r2SCAN run on Ag3Cl5 in C2/m finished: conventional cell volume (Z = 2) = 387.7 Å³